HSE06 predicts that Sc2NiGeSi (space group C2/m) has a theoretical band gap of 0.00 eV.
HSE06 + spin-orbit coupling predicts that LaWN3 (space group R3c) has a undoped Seebeck coefficient with scattering by density of states (900 K) of -436 μV/K.
r2SCAN gives SnNiSrAs (space group Cmcm, no. 63) a permittivity at 633 nm (ε1) of -0.14 and a permittivity at 633 nm (ε2) of 15.
r2SCAN+rVV10 shifted to the HSE06 gap gives RbAlCl4 (space group Pnma) a refractive index at long wavelengths of 1.61, an electronic permittivity of 2.58, a refractive index at 589 nm of 1.62, a birefringence at long wavelengths of 0.008, a birefringence at 589 nm of 0.008 and a Abbe number of 53.
r2SCAN+rVV10 predicts that In₂AgSbTe₂ (space group Cmc2₁, no. 36) (300 K) has a lattice thermal conductivity (a) of 1.6 W/(m K), a lattice thermal conductivity (b) of 1.4 W/(m K) and a lattice thermal conductivity (c) of 1.6 W/(m K).
r2SCAN gives Cr₃GaMn₂Se₈ (space group R-3m, no. 166) an elastic constant (C11) of 117 GPa, an elastic constant (C12) of 52.6 GPa, an elastic constant (C13) of 45.7 GPa, an elastic constant (C33) of 125 GPa, an elastic constant (C44) of 25.9 GPa and an elastic constant (C14) of 7.7 GPa.
r2SCAN + spin-orbit coupling predicts that LiMg2ScS4 (space group P2/m) has a valence split off energy of 0.091 eV, a valence spin splitting of 0.00 meV, a valence spin splitting coefficient α of 0.00 eV Å, a conduction spin splitting of 0.00 meV and a conduction spin splitting coefficient α of 0.00 eV Å.
rev-vdW-DF2 predicts that V2CrS4Se2 (space group P3m1) (+2.25% biaxial strain in the (0001) plane) has a strain normal to the (0001) plane of -1.392 %.
r2SCAN predicts that Ir₃CrTi₄ (space group P4/mmm, no. 123) has a nearest neighbours (Ti–Cr) of 2.61 Å and a nearest neighbours (Ti–Ir) of 2.65 Å.
r2SCAN+rVV10 predicts that the 121Sb Mössbauer parameters of C₁₆H₁₉N₂Sb (space group P-1, no. 2) has an isomer shift against InSb (Sb) of -1.87 mm/s, a quadrupole coupling (Sb) of 17.33 mm/s, a field gradient Vzz (Sb) of -39.5 ×10²¹ V/m² and a field gradient's asymmetry (Sb) of 0.23.
PBEsol+DMFT gives MgAu₃Mn (space group P2₁/m, no. 11) (in the MnAu₃Al lattice) a largest lasting moment of a d shell in the paramagnet of 3.715 μB and a largest instantaneous moment of a d shell of 3.814 μB.
LAK predicts that Al₅InSbAs₅ (space group P3m1, no. 156) (pressurized to 4 GPa) has a median energy of the optical transitions of 4.885 eV.
r2SCAN+rVV10 gives C₁₂H₁₂FNO₃ (space group P-1, no. 2) a field gradient Vzz (N) of -4.62 ×10²¹ V/m², a field gradient's asymmetry (N) of 0.91, a quadrupole coupling size (N) of 2.29 MHz, a highest NQR line (N) of 2.23 MHz, a field gradient Vzz (F) of 27.3 ×10²¹ V/m² and a field gradient's asymmetry (F) of 0.13.
r2SCAN shifted to the HSE06 gap predicts that ZrCrAgS₄ (space group Cm, no. 8) has a refractive index at 589 nm (nearly perpendicular to the bc plane) of 3.29, a refractive index at 589 nm (at 5° from c) of 3.84 and a refractive index at 589 nm (along b) of 4.02.
DD-RSH-CAM gives an oxygen vacancy (V_O) in TiSrO₃ (space group R-3c, no. 167) (remark: further charges may be stable; By its imaginary polar vibration the perfect crystal would distort at 0 K, and these numbers are for the undistorted form) a transition level above valence band (+2/+1) of 4.33 eV, a transition level below conduction band (+2/+1) of 0.00 eV, a transition level above valence band (+1/0) of 4.33 eV and a transition level below conduction band (+1/0) of 0.00 eV.
LDA gives AlMn (space group Pm-3m, no. 221) (+0.8% (110) biaxial strain) (remark: without LO-TO splitting) a highest zone-center phonon of 356 cm-1.